First-principles data

MgZr(PO4)2·4H2O (space group P-1) / r2SCAN shifted to the HSE06 gap / direct-transition absorption onset at α = 1 × 10⁴ cm⁻¹: 6.44 eV / computed absorption onset energy minus bandgap: 0.10 eV / direct-transition absorption onset at α = 10 × 10⁴ cm⁻¹: 6.68 eV / optical absorption coefficient for vertical transitions at a wavelength of 589 nm: 0.00 per μm / ideal solar cell efficiency η (thickness L = 0.5 μm, direct absorption): 0.0 %
Dy<sub>2</sub>AsO<sub>2</sub> (space group I4/mmm), lattice fixed to that of Sc<sub>2</sub>AsO<sub>2</sub> / hybrid DFT (HSE06) / computed energy band gap: 0.00 eV
yttrium gallium germanide (Y<sub>4</sub>GaGe<sub>3</sub>) (space group Pmm2) / DFT (r2SCAN) / enthalpy of formation: -0.94 eV atom⁻¹
Yb-Pd-In compound YbPdIn<sub>2</sub> (space group Cmcm), (010) slab, outermost layer Pd, subsurface 2 In / DFT (r2SCAN) / outward displacement of the outermost Pd atoms relative to the slab centre: -0.29 angstrom
Ga<sub>2</sub>MgSiAs<sub>4</sub> (space group I-42m), aluminum incorporated on the silicon sublattice, at the allowed chemical potentials that minimize its formation energy / r2SCAN with HSE06 band edges / E<sub>f</sub>(q = 0, E<sub>F</sub> = E<sub>VBM</sub>): 1.12 eV / E<sub>f</sub>(q = -1, E<sub>F</sub> = E<sub>VBM</sub>): 1.16 eV
cesium cerium yttrium sulfide (Cs<sub>2</sub>CeY<sub>2</sub>S<sub>6</sub>) (space group C2/m) / r2SCAN+SOC / valence-band spin-splitting energy: 0.00 meV / coefficient α of the SOC-induced valence-band spin splitting: 0.00 eV Å / CB spin splitting: 0.00 meV / spin-splitting parameter α of the conduction band: 0.00 eV Å
In<sub>4</sub>BSb<sub>5</sub> (space group Imm2), +1% equibiaxial strain in (001) / PET-OMAD-S (machine-learned potential) / atomic volume: 30.8 A^3/atom
Mg-Pd-Sn compound Mg<sub>4</sub>Pd<sub>5</sub>Sn<sub>4</sub> (space group R3m) / DFT (r2SCAN) / density of states at the Fermi level with spin-orbit coupling: 0.40 per eV per atom
SrTiOsO6 (space group C2), 189Os Mössbauer spectrum / DFT (r2SCAN) / Os Mössbauer isomer shift with respect to the ¹⁸⁹Ir source: -1.01 mm/s
yttrium ruthenium germanide (Y<sub>2</sub>Ru<sub>3</sub>Ge<sub>5</sub>) (space group Ibam), n-type carriers / HSE06+SOC / S at carrier concentration 1e+18 cm⁻³ and T = 900 K: 13 μV/K / S at carrier concentration 1e+19 cm⁻³ and T = 900 K: 12 μV/K / S at carrier concentration 1e+20 cm⁻³ and T = 900 K: 9 μV/K / S at carrier concentration 1e+21 cm⁻³ and T = 900 K: -12 μV/K
LiMnO<sub>4</sub>·3H<sub>2</sub>O (space group P6<sub>3</sub>mc) / r2SCAN+rVV10 / energy above the ground-state hull: 46 meV atom⁻¹ / atomization energy per atom: 3.87 eV atom⁻¹ / ρ: 2.28 g/cm³ [experimental value: density 2.06 g/cm³ (hexagonal, 298 K)]
AlSn/amorphous SiO<sub>2</sub> gate stack / r2SCAN with HSE06 band edges (remark: a learned potential made the glass; doubtful) / p-type Schottky barrier height: 5.001 eV